PSeCl (P2₁/m) | DD-r2SCANH | calculated Eg^dir 1.174 eV
Sb4O2S2TeSe (Cm), +2% uniaxial strain along [010] | TM | calculated Eg^dir 0.871 eV
InGa₂AlSb₄ (I4̄) | HSE | calculated Eg^dir 0.944 eV
LuAuO2 (R-3m) | r²SCAN | calculated Eg^dir 2.950 eV